## A-site-ordered perovskite Cu$_{3}$Fe$_{4}$NdO$_{12}$
r2SCAN+U with independent particles and r2SCAN+U's gap results
spread in the absorption edge across light polarizations: 0.00 eV
ion-clamped dielectric constant within the independent-particle approximation (IPA): 10.77
absorption coefficient at 589 nm: 24.96 per μm
photovoltaic efficiency limit for an absorber thickness of 30 nm: 20.9 %